Simulation summary

Q: What does PBE+D3(BJ) give for AsSb3Se6 (Cm)?
A: The volume of the conventional unit cell (20 atoms) is 503.3 Å³.

Task: estimate the r²SCAN result for Nb5Al2C2N (R-3m).
Answer: volume of the conventional unit cell (hexagonal axes, 30 atoms) 409.8 Å³ and volume per atom 13.66 Å³

Q: What does MACE-MPA-0 (machine-learned potential) give for merenskyite (PdTe2)?
A: The volume of the conventional unit cell is 76.23 Å³ and the number of formula units Z is 1.

Task: estimate the MACE-MPA-0 (machine-learned potential) result for LuHO2 (P2_1/m).
Answer: volume of the conventional unit cell 83.06 Å³ and number of atoms in the cell 8

Task: estimate the SevenNet-0 (machine-learned potential) result for C40 VSi2.
Answer: volume of the conventional unit cell (9 atoms) 115.2 Å³ and volume per atom 12.80 Å³

Task: estimate the PET-MAD-S 1.6 (machine-learned potential) result for InAl2P2Sb (Imm2).
Answer: volume of the conventional unit cell (Z = 2) 297.8 Å³

Task: estimate the GGA-PBEsol result for SnPb3SSe2Te (Pmmm).
Answer: volume of the conventional unit cell (Z = 1) 227.2 Å³

Q: What does PET-OMat-S (machine-learned potential) give for Ru3Al5 (P4/mmm)?
A: The volume of the conventional unit cell (Z = 1) is 111.3 Å³.

Task: estimate the HSE result for Pt2AgAuGa4 (Pm).
Answer: volume of the conventional unit cell 134.5 Å³, number of atoms in the cell 8 and volume per atom 16.82 Å³

Task: estimate the r2SCAN+D3(BJ) result for B1 NaH.
Answer: volume of the conventional unit cell 106.8 Å³ and number of formula units Z 4

Q: What does GGA-PBEsol give for BaZrNb2O8 (P-3m1)?
A: The volume of the conventional unit cell is 215.0 Å³ and the number of formula units Z is 1.

Q: What does rVV10 give for SnO (Pmn2_1)?
A: The volume of the conventional unit cell is 78.85 Å³ and the number of formula units Z is 2.